Calculations on HfTa2N (space group P4/nmm) with r2SCAN meta-GGA yield a calculated band-gap energy (incl. SOC) of 0.00 eV.

With DFT (PBEsol), we obtain for Ga2B3P5 (space group Imm2, no. 44) a bulk modulus B_0 of 123 GPa.

Calculations on a (11-21)-oriented surface of Ge2Sb2S5 (space group P-3m1, no. 164) (a half-occupied layer of S termination above Sb, S and Ge) with r²SCAN+rVV10 yield an average surface stress (f_xx + f_yy)/2 (positive in tension) of 0.5 N/m.

With r2SCAN meta-GGA, we obtain for a (100)-oriented surface of W9N (space group Amm2, no. 38) a workfunction of 5.71 eV.